Calculated properties

a learned potential, harmonic, on a structure that the potential relaxed and DFT didn't run on TlCuBe2Te4 (Pc, monoclinic) finished: upper edge divided by lower edge of the lowest-frequency gap in the phonon spectrum computed with a machine-learning force field (1 without a gap) = 2.42, zero-point energy from a machine-learned potential = 36.3 meV/atom, vibrational entropy at 298 K from a machine-learning potential = 284.8 J/(mol K)
DFT-PBEsol run on TaAs (I41md, tetragonal) finished: softest optical mode frequency at q = 0 (negative if unstable) = 125.4 cm^-1, orientation-averaged linear thermal expansion coefficient α_L(300 K) = 6.003 ppm/°C, average Grüneisen parameter at room temperature = 1.513, isobaric heat capacity C_p at room temperature = 46.70 J/(mol K), entropy (298.15 K) = 60.24 J/(mol K)
PET-OMAD-S (machine-learned potential) run on ordered Mg0.25Zn0.75O (Cm, monoclinic) finished: orientation-averaged linear thermal expansion coefficient α_L(300 K) = 3.394 ppm/°C, average Grüneisen parameter at room temperature = 0.497, isobaric heat capacity C_p at room temperature = 39.62 J/(mol K), entropy (298.15 K) = 42.20 J/(mol K)
PET-OMAD-S (machine-learned potential) run on Ca3Ga3SnGe2H3 (R3, rhombohedral) finished: orientation-averaged linear thermal expansion coefficient α_L(300 K) = 18.13 ppm/°C, average Grüneisen parameter at room temperature = 1.400, isobaric heat capacity C_p at room temperature = 243.0 J/(mol K), entropy (298.15 K) = 345.4 J/(mol K)
PET-OMAD, quasi-harmonic to first order, at constant pressure, on a structure that the potential relaxed and DFT didn't run on HgInSbTe (R3m, rhombohedral) finished: heat capacity at constant pressure at 300 K by a learned potential = 98.0 J/(mol K)
DFT (LDA) run on 3C-GeC finished: orientation-averaged linear thermal expansion coefficient α_L(300 K) = 3.273 ppm/°C, average Grüneisen parameter at room temperature = 0.825, isobaric heat capacity C_p at room temperature = 32.60 J/(mol K), entropy (298.15 K) = 28.16 J/(mol K)
a learned potential, harmonic, at constant volume, on a structure that the potential relaxed and DFT didn't run on RbK2Cd3Sb3 (P-62m, hexagonal), element: K finished: lattice specific heat C_v at 298 K (harmonic phonons, ML potential) = 219.6 J/(mol K)
a learned potential, harmonic, on a structure that the potential relaxed and DFT didn't run on Li5GaSe4 (I-42m, tetragonal) finished: upper edge divided by lower edge of the lowest-frequency gap in the phonon spectrum computed with a machine-learning force field (1 without a gap) = 1.09, zero-point energy from a machine-learned potential = 43.5 meV/atom, vibrational entropy at 298 K from a machine-learning potential = 278 J/(mol K)
r²SCAN, quasi-harmonic to first order, at constant pressure, with the electrons' part, if any run on PrNi2Pt3 (P6/mmm) finished: C_p(300 K) from r2SCAN = 148.8 J/(mol K)
PET-OMAD-S (machine-learned potential) run on GaAl2As3 (I-4m2, tetragonal) finished: softest optical mode frequency at q = 0 (negative if unstable) = 75.72 cm^-1, orientation-averaged linear thermal expansion coefficient α_L(300 K) = 4.615 ppm/°C, average Grüneisen parameter at room temperature = 0.557, isobaric heat capacity C_p at room temperature = 135.66 J/(mol K), entropy (298.15 K) = 180.66 J/(mol K)
PBEsol, quasi-harmonic to first order, at constant pressure, with the electrons' part, if any run on Nd3Gd(BO3)4 (Pm, monoclinic) finished: constant-pressure heat capacity at room temperature calculated with PBEsol = 346 J/(mol K)
DFT-PBEsol run on CaAl2Si2-type BaMg2As2 (P-3m1, trigonal) finished: entropy (298.15 K) = 172.00 J/(mol K)
DFT-PBEsol run on rock-salt HfC (Fm-3m) finished: orientation-averaged linear thermal expansion coefficient α_L(300 K) = 5.339 ppm/°C, average Grüneisen parameter at room temperature = 1.601, isobaric heat capacity C_p at room temperature = 37.90 J/(mol K), entropy (298.15 K) = 38.80 J/(mol K) [experiment: linear thermal expansion coefficient 6.59 10⁻⁶/K (298 to 885 K), heat capacity 34.43 J/(mol K) (298 K), standard entropy 41.21 J/(mol K) (298 K)]
PBEsol, quasi-harmonic to first order, at constant pressure run on ZrTa (P4/nmm, tetragonal) finished: constant-pressure heat capacity at room temperature calculated with PBEsol = 50.8 J/(mol K)
DFT-PBEsol run on GaAl2PAs2 (Cm, monoclinic) finished: softest optical mode frequency at q = 0 (negative if unstable) = 83.82 cm^-1, one-third of the trace of the high-frequency dielectric tensor = 10.13, orientation-averaged linear thermal expansion coefficient α_L(300 K) = 3.794 ppm/°C, average Grüneisen parameter at room temperature = 0.522, isobaric heat capacity C_p at room temperature = 132.24 J/(mol K), entropy (298.15 K) = 165.96 J/(mol K)
a learned potential, quasi-harmonic to first order, at constant pressure, on a structure that the potential relaxed and DFT didn't run on ScAuBe (Pnma) finished: heat capacity at constant pressure at 300 K by a learned potential = 67.5 J/(mol K)